DFT results

r2SCAN gives Mg2ZnO3 (Immm) a unit cell volume (12 atoms) of 113.3 Å³ and a volume per atom of 9.440 Å³. PBE+D3(BJ) predicts that CdTe has a unit cell volume of 277.6 Å³ and a number of atoms in the cell of 8. r2SCAN+rVV10 predicts that CsK2BP2 (I4/mmm) has a unit cell volume (12 atoms) of 401.8 Å³ and a volume per atom of 33.48 Å³. LDA gives hcp Ni (P63/mmc) a volume of the conventional unit cell of 20.21 Å³, a number of atoms in the cell of 2 and a volume per atom of 10.11 Å³. HSE06+D3(BJ) gives CSe2 (P42/mnm) a unit cell volume (Z = 2) of 175.5 Å³. PBE+U gives La2V2O7 (I41/a) a unit cell volume of 569.8 Å³ and a number of atoms in the cell of 44. r2SCAN gives LaLuTi2O5S2 (I4mm) a cell volume V (22 atoms) of 337.0 Å³. LAK predicts that Ba2ScSnO6 (Fm-3m) has a unit cell volume of 590.6 Å³ and a number of atoms in the cell of 40. HSE06 predicts that Si5C (P-6m2) has a volume of the conventional unit cell of 199.2 Å³ and a number of formula units Z of 2. r2SCAN gives KLuO2 (P63/mmc) a unit cell volume of 122.4 Å³, a number of atoms in the cell of 8 and a volume per atom of 15.30 Å³. r2SCAN predicts that Cd8S3O2SeTe2 (Pmm2) has a conventional cell volume of 405.8 Å³, a number of atoms in the cell of 16 and a volume per atom of 25.36 Å³. r2SCAN+D3(BJ) predicts that C9H3Br2NO2S (C2/c) has a volume of the unit cell (Z = 8) of 1954 Å³.